r2SCAN run on orthorhombic Al2Co10Y [Immm, #71] finished: max. atomic moment = 1.97 Bohr magnetons, net magnetization = 1.18 T, absolute DOS spin polarization at EF = 50 %, energy of the lowest non-ferromagnetic order relative to the ferromagnetic state = 85 meV per magnetic atom
r2SCAN run on orthorhombic SnPdMg2 [Pmmn, #59] finished: ε′(633 nm) = -12, ε2 at 633 nm = 26
r2SCAN run on tetragonal GaNiIr2 [P4/mmm, #123] finished: EFG tensor eigenvalue Vzz for Ni = 1.61 ×10²¹ V/m², asymmetry parameter of the electric field gradient at Ni = 0.00, unsigned quadrupole coupling constant (QCC) of Ni = 6.30 MHz, max. NQR freq. (Ni) = 3.15 MHz, EFG tensor eigenvalue Vzz for Ga = 1.77 ×10²¹ V/m², asymmetry parameter of the electric field gradient at Ga = 0.00
r2SCAN run on hexagonal Al2Ni3Ca [P6/mmm, #191], V_{Ni}^{0}, supercell size: 36 atoms finished: average outward relaxation of the first-neighbor shell around the defect = 0.038 Å, maximum host-atom displacement Δr_max = 0.161 Å
vdW-DF2 run on orthorhombic Ni2PtMo [Pnma, #62], Au_{Pt}, 1 of 8 replaced finished: D(E) averaged from about 0.4 eV below to about 0.4 eV above EF = 0.813 states/eV per atom
r2SCAN + SOC run on ZnIn4P4S [R3m], electrons finished: (PF/τ)_max (300 K) = 1.3 ×10¹⁰ W/(m K² s), (PF/τ)_max (600 K) = 3.4 ×10¹⁰ W/(m K² s), (PF/τ)_max (900 K) = 6.7 ×10¹⁰ W/(m K² s)
r2SCAN run on orthorhombic Zn2Au5Mg [Fmm2, #42] finished: Im ε_inter at ħω = 0.5 eV = 84, Im ε_inter at ħω = 0.75 eV = 62, Im ε_inter at ħω = 1 eV = 31, Im ε_inter at ħω = 1.25 eV = 17, Im ε_inter at ħω = 1.5 eV = 13, Im ε_inter at ħω = 2 eV = 7.1
r2SCAN+rVV10 run on trigonal InYPbBr6 [P-31c, #163] finished: EFG tensor eigenvalue Vzz for Pb = 3.31 ×10²¹ V/m², asymmetry parameter of the electric field gradient at Pb = 0.00, EFG tensor eigenvalue Vzz for Y = -0.137 ×10²¹ V/m², asymmetry parameter of the electric field gradient at Y = 0.00, EFG tensor eigenvalue Vzz for In = 0.74 ×10²¹ V/m², asymmetry parameter of the electric field gradient at In = 0.00
r2SCAN+rVV10 run on monoclinic La5As4Te [C2/m, #12] finished: DOS-weighted average of E − EF over occupied As 4p states = -2.30 eV, Te 5s orbital occupancy per atom = 1.6, DOS-weighted average of E − EF over occupied Te 5s states = -11.84 eV, Te 5p orbital occupancy per atom = 4.4, DOS-weighted average of E − EF over occupied Te 5p states = -3.57 eV
r2SCAN run on monoclinic Ir2LaCa3 [C2/m, #12] finished: shear elastic modulus = 20.2 GPa, E = 53.3 GPa, Poisson's ratio = 0.32, theoretical density = 6.74 g/cm³, B = 46.5 GPa, AU = 0.64
r2SCAN run on LaMg2TaN4 [Pmn21] finished: root mean square displacement (RMSD) of La along the crystallographic a axis at 298 K = 0.073 Å, u_rms(La) along b at 298 K = 0.093 Å, r.m.s. amplitude of thermal vibration of La along the c-axis at T = 298 K = 0.085 Å, root mean square displacement (RMSD) of Mg along the crystallographic a axis at 298 K = 0.082 Å, u_rms(Mg) along b at 298 K = 0.079 Å, r.m.s. amplitude of thermal vibration of Mg along the c-axis at T = 298 K = 0.084 Å
MS-PBEl run on rhombohedral SnInPd [R3m, #160] finished: D(E) averaged from about 0.2 eV below to about 0.2 eV above EF = 0.442 states/eV per atom, ⟨vF⟩ = 7.452 10⁵ m/s